Computed values

According to PBEsol, GaCdAsTe [R3m] has a formation energy per atom of -0.24 eV per atom.
At the r2SCAN+U level, CdNiGe2O6 [C2/c] shows a formation energy relative to the convex hull of 9 meV atom⁻¹ and a volumetric mass density of 5.84 g/cc.
According to r2SCAN + spin-orbit coupling, Pt5Rh4Fe4 [I4/m] has a magnetic anisotropy constant K of -4.10 MJ/m³, an E_MCA of -1.2 meV per magnetic atom and a spin contribution to the magnetization of 1.16 T.
At the r2SCAN level, ordered Rb0.5K1.5O [P-4m2] shows a formation energy relative to the convex hull of 9 meV atom⁻¹, an E_coh of 2.63 eV per atom and a volumetric mass density of 2.88 g/cc.
According to r2SCAN, Na5AmO4 [Immm] has a magnetic moment of 0.60 μB per atom.
At the HSE06 level, PdAgZnGa [F-43m] shows an elastic modulus C44 of 59.30 GPa and a ν (Hill average) of 0.385.
According to PET-OMat-S (machine-learned potential), Co2Rh2RuAg [Pm] (superlattice with 2/2 periodicity) has a Voigt–Reuss–Hill shear modulus of 75.79 GPa, a Young's modulus (Voigt–Reuss–Hill average) of 195.9 GPa, a ν (Hill average) of 0.292, an aggregate compressional wave velocity VP of 4.909 km/s, an aggregate shear-wave velocity VS of 2.659 km/s and a Debye temperature from elastic constants of 368.7 K.
At the v2-sregTM level, a (100) film of MoAl (about 8 Å thick, with Si for the outermost Al) shows a mean density of states in a window of roughly ±0.2 eV centred on EF of 0.750 states/eV per atom.
At the r2SCAN level, Pd5AuP [P4/mmm] shows an average volume per atom of 15.3 A^3/atom.
At the r2SCAN level, Ti2PbO6 [C2/m] shows a volumetric mass density of 6.10 g/cc, an energy above the convex hull of competing phases of 17 meV atom⁻¹ and an E_coh of 5.77 eV per atom.
At the r2SCAN level, ZnFe2Hf2 [Immm] (remark: doubtful: a missing or small moment may come from starting with too little spin, or none) shows a formation energy per atom of -0.04 eV per atom.
At the r2SCAN level, Y2Cu7In3 [P2/m] shows an yttrium 4d occupation number per atom of 2.1, a centroid of the occupied Y 4d PDOS (EF = 0) of -2.17 eV, a copper 3d occupation number per atom of 9.7, a centroid of the occupied Cu 3d PDOS (EF = 0) of -3.11 eV, an indium 5s occupation number per atom of 1.2 and a centroid of the occupied In 5s PDOS (EF = 0) of -6.29 eV.
At the SCAN+rVV10 level, Ba4SiGeTe8 [Pm] shows an average volume per atom of 37.7 A^3/atom.
At the r2SCAN+rVV10 level, BeBaCl4 [P2_1/m] shows an energy separation between the two highest valence bands of 0.00 eV.
At the r2SCAN + spin-orbit coupling level, electrons in InSbS3 [Pnma] shows a thermopower S with 1e+18 carriers/cm³ at 900 K of -595 uV/K, a thermopower S with 1e+19 carriers/cm³ at 900 K of -397 uV/K, a thermopower S with 1e+20 carriers/cm³ at 900 K of -207 uV/K and a thermopower S with 1e+21 carriers/cm³ at 900 K of -78 uV/K.
At the HSE06 level, Al2SrSe2S2 [Cccm] shows an ε∞ of 4.59, a refr. index of 2.14, a birefringence magnitude of 0.181, a sub-bandgap reflectance of 0.132 and an electronic polarizability αe of 22.7 Å³ per formula unit.
At the r2SCAN level, CaHoCuSe3 [Cmcm] shows an effective mass of electrons along the crystallographic a axis of 0.35 m₀, a c-axis electron effective mass of 1.1 m₀ and an electron effective mass along [010] of 1.4 m₀.
At the r2SCAN+rVV10 with HSE06 band edges level, the Sn vacancy in chalcopyrite cadmium tin phosphide [I-42d] (defect formation energy minimized over growth conditions) shows a ΔHf (EF = E_VBM + Eg/2) of 1.83 eV.
At the r2SCAN+U+rVV10 shifted to the HSE06 gap level, Sn2VF6 [C2/m] shows a static index of refraction (electronic only) of 1.85, an ε∞ of 3.44, a RI at 589 nm of 1.93, a long-wavelength birefringence of 0.083, a birefringence Δn at 589 nm of 0.088 and a photon energy hν at the 1 per micron onset of direct absorption of 2.64 eV.
According to PBEsol, Ga4CdAs4Se [R3m] (+2% [11-20] uniaxial strain) has a strain energy of 2.538 meV atom⁻¹ and a uniaxial normal stress (compression negative) of 1.798 GPa.
At the r2SCAN level, the neutral O vacancy in sodium trititanate [P2_1/m] (O-rich conditions) shows an energy of formation of 5.69 eV.
At the r2SCAN+rVV10 level, cubic TmTl(100) grown on tetragonal V3B2(100) shows a work of separation W_sep of 3.87 J m⁻², a shortest nearest-neighbor distance across the interface of 2.50 Å and a work function difference (TmTl minus V3B2) of -0.135 eV.
According to rev-vdW-DF2, InGeSe3 [P-31m] has a formation energy per atom of -0.39 eV per atom.
At the r2SCAN level, IrCa3O6 [R-3] shows a magnetic moment of 0.00 μB per atom.